Simulation summary

SCAN+rVV10 gives monoclinic YTeS (Cm) a conduction-band effective mass of 0.60 m₀. DFT (r2SCAN) gives cubic Cs2TlInF6 (cesium thallium indium fluoride) (Fm-3m) a conduction-band effective mass of 0.85 m₀.